Cu2InAlTe4 in I-4, tetragonal, Mg(In) defect
functional: r2SCAN+rVV10 with HSE06 band edges
acceptor ionization energy (0/−): 0.05 eV
(0/−) acceptor level below the conduction band: 1.50 eV

3C-SiC in F-43m, O on C's site next to a vacancy of C
functional: r²SCAN
(4+/3+) transition level above the valence band: -0.12 eV
(3+/2+) triple donor level above the valence band: 0.06 eV
(2+/+) double donor level above the valence band: 0.95 eV
(+/0) donor level above the valence band: 1.42 eV

Sc2SeS2 in Immm, interstitial Se
functional: HSE06
remark: further charges may be stable
(4+/3+) transition level above the valence band: 0.12 eV
(4+/3+) transition level below the conduction band: 2.01 eV
(3+/2+) triple donor level above the valence band: 0.24 eV
(3+/2+) triple donor level below the conduction band: 1.89 eV
(2+/0) transition level above the valence band: 0.28 eV
(2+/0) transition level below the conduction band: 1.85 eV

In2AlN3 in Cmc21, In vacancy
functional: HSE06
remark: further charges may be stable
(−/2−) double acceptor level above the valence band: 1.68 eV
(−/2−) double acceptor level below the conduction band: 0.38 eV

Cd2Sn2SbP3 in C2, monoclinic, V(P) defect, 2b (0, 0.77, 0.5)
functional: r2SCAN+rVV10 with HSE06 band edges
remark: further charges may be stable
acceptor ionization energy (0/−): 0.09 eV
(0/−) acceptor level below the conduction band: 0.71 eV

Ba3TiS5 in I4/mcm, tetragonal, Al(Ti) defect
functional: HSE06
remark: further charges may be stable
acceptor ionization energy (0/−): 0.03 eV
(0/−) acceptor level below the conduction band: 2.17 eV

luzonite Ga3AlAs4 in P-43m, cubic, As(i) defect
functional: HSE06
remark: further charges may be stable
(+/−) transition level above the valence band: 1.01 eV
(+/−) transition level below the conduction band: 0.65 eV

lutetium orthoniobate in P2/c, monoclinic, Lu(Nb) defect
functional: r2SCAN with HSE06 band edges
acceptor ionization energy (0/−): 1.16 eV
(0/−) acceptor level below the conduction band: 3.82 eV
(−/2−) double acceptor level above the valence band: 1.30 eV
(−/2−) double acceptor level below the conduction band: 3.67 eV